NdCuOTe (space group P4/nmm), holes
functional: r²SCAN with spin–orbit coupling
Seebeck coefficient at 300 K (doping 1e+18 per cm³): 446 μV/K
Seebeck coefficient at 300 K (doping 1e+19 per cm³): 255 μV/K
Seebeck coefficient at 300 K (doping 1e+20 per cm³): 110 μV/K
Seebeck coefficient at 300 K (doping 1e+21 per cm³): 43 μV/K

Zr$_{2}$GaN (space group #194)
functional: r2SCAN meta-GGA
plasma frequency: 3.93 eV
rms Fermi velocity: 5.36 ×10⁵ m/s
resistivity times mean free path: 18.0 ×10⁻¹⁶ Ω m²
lowest plasma frequency: 3.42 eV
highest plasma frequency: 4.16 eV
resistivity times mean free path along best axis: 17.2 ×10⁻¹⁶ Ω m²

TiO2(B) (space group C2/m), Ni on Ti's site, site 4i at 0.1 0 0.21
functional: r²SCAN with HSE06 band edges
emission width at 300 K (electron capture at charge -1): 0.65 eV

TlSrTaS4 (space group P21/m)
functional: r²SCAN+rVV10
energy above hull: 24 meV/atom
cohesive energy: 4.94 eV/atom
density: 5.08 g/cm³
formation energy with spin-orbit coupling: -1.346 eV/atom

SrCoPdO$_{6}$ (space group #162), uniaxial strain ∥ [0001]: +2%, transverse dimensions constant
functional: r2SCAN meta-GGA
remark: doubtful
energy relative to the unstrained cell: 1.554 meV/atom

CuScTe2 (space group P3m1), temperature: 300
functional: r2SCAN meta-GGA
lattice thermal conductivity along c at 300 K by the Boltzmann equation in r2SCAN: 3.09 W/(m K)

Cs$_{2}$BaNpO$_{5}$ (space group #71)
functional: HSE06 hybrid DFT
calculated least direct gap: 3.95 eV

LiLa$_{2}$FeO$_{6}$ (space group #148)
functional: PBEsol+SOC
remark: not the ground state
mean electron mass: 1.13 electron masses

Pd$_{5}$Pt$_{4}$Ag (space group #123)
functional: r2SCAN meta-GGA
density: 15.5 g/cm³

YGa6Al (space group P4/mmm)
functional: r2SCAN meta-GGA
elastic constant (C11): 75.5 GPa
elastic constant (C12): 64.9 GPa
elastic constant (C13): 57.4 GPa
elastic constant (C33): 111 GPa
elastic constant (C44): 39.0 GPa
elastic constant (C66): 29.2 GPa

MoSi2-type Ti$_{2}$Pd, temp. 600 K
functional: r2SCAN meta-GGA
median free path (heat carriers): 18 nm
median speed (heat carriers): 2.9 km/s
median lifetime (heat carriers): 6.2 ps

BaMg$_{2}$ZnGe (space group #107)
functional: r2SCAN meta-GGA
width of hyperbolic range: 0.00 eV
mean interband ε2 from 800 to 2500 nm: 15

Pu2TeF4 (space group R-3m)
functional: r2SCAN meta-GGA
calculated band gap: 0.00 eV

In$_{4}$Ga$_{2}$P$_{3}$As$_{3}$ (space group #156)
functional: r2SCAN meta-GGA
volume: 25.2 Å³ per atom

SrLa$_{2}$RhO$_{6}$ (space group #14)
functional: r2SCAN meta-GGA
calculated band gap: 0.25 eV

Sn$_{2}$O$_{3}$ (space group #148)
functional: r²SCANh
median energy of the optical transitions: 7.200 eV

Fe$_{8}$Co$_{2}$Zn (space group #12)
functional: r²SCAN with spin–orbit coupling
spin magnetisation: 2.26 T

AgC3N2H6S (space group P-1)
functional: HSE06 hybrid DFT
electronic permittivity: 3.09
refractive index: 1.76
birefringence: 0.270
reflectance below the gap: 0.075
electronic polarisability: 13.5 Å³ per formula unit

LiSc$_{2}$Cl$_{6}$ (space group #146)
functional: r2SCAN meta-GGA
volume: 23.1 Å³ per atom

C$_{17}$H$_{12}$F$_{4}$O (space group #2)
functional: r²SCAN+rVV10
electrons per atom (filled shells, F 2p): 5.2
band centre from the valence band top (filled shells, F 2p): -6.77 eV

HgIn2NpI6 (space group R3), 237Np Mössbauer spectrum
functional: r2SCAN meta-GGA
isomer shift against NpAl2 (Np): 4 mm/s

ZnVF$_{6}$ (space group #2)
functional: r²SCAN+U shifted to the HSE06 gap
refractive index at long wavelengths: 1.61
electronic permittivity: 2.61
refractive index at 589 nm: 1.64
birefringence at long wavelengths: 0.036
birefringence at 589 nm: 0.039
Abbe number: 33

TiAu$_{2}$Zn (space group #123)
functional: r2SCAN meta-GGA
energy of formation: -0.38 eV per atom

KV6S8 (space group P-6)
functional: r2SCAN meta-GGA
density: 3.77 g/cm³
energy above competing phases: -9 meV/atom
cohesive energy: 4.82 eV/atom

Ca$_{6}$In$_{2}$ON (space group #225)
functional: r2SCAN meta-GGA
states at the Fermi level per eV per atom of its element (Ca 3d): 0.44
states at the Fermi level per eV per atom of its element (In 5s): 0.017
states at the Fermi level per eV per atom of its element (In 5p): 1.52
states at the Fermi level per eV per atom of its element (O 2p): 0.032
states at the Fermi level per eV per atom of its element (N 2p): 0.083

Mg$_{12}$InGa$_{6}$ (space group #148)
functional: r2SCAN meta-GGA
electrons per atom (filled shells, In 5s): 1.6
band centre from the Fermi level (filled shells, In 5s): -5.88 eV
electrons per atom (filled shells, In 5p): 3.6
band centre from the Fermi level (filled shells, In 5p): -2.59 eV
electrons per atom (filled shells, Ga 4s): 1.6
band centre from the Fermi level (filled shells, Ga 4s): -5.89 eV

Ta6Nb5Sb (space group Immm)
functional: r2SCAN meta-GGA
permittivity at 633 nm (ε1): -3.2
permittivity at 633 nm (ε2): 18

HfPtS$_{4}$ (space group #164), -2% equibiaxial strain in (0001)
functional: r²SCAN+D3(BJ)
lowest optical phonon at the zone centre (negative if imaginary): 26.82 cm⁻¹

Bi$_{3}$O$_{4}$I (space group #123)
functional: r2SCAN meta-GGA
volume: 19.3 Å³ per atom

Ga$_{3}$AlP$_{4}$ (space group #121)
functional: r²SCAN with HSE06 band edges
p type limit above valence band: -0.40 eV
n type limit below conduction band: -0.33 eV

KPb(CO3)2 (space group C2/c)
functional: r2SCAN meta-GGA
states at the Fermi level per eV per atom of its element (Pb 6s): 0.61
states at the Fermi level per eV per atom of its element (Pb 6p): 0.026
states at the Fermi level per eV per atom of its element (C 2p): 0.015
states at the Fermi level per eV per atom of its element (O 2p): 0.26

Co4TmB (space group P6/mmm), (10-11) surface plane, outermost layer Co, subsurface Co and 2 Co and, on the other side, outermost layer Tm, subsurface Co
functional: r2SCAN meta-GGA
mean surface energy: 2.32 J/m²
mean tensile surface stress averaged over directions: 0.9 N/m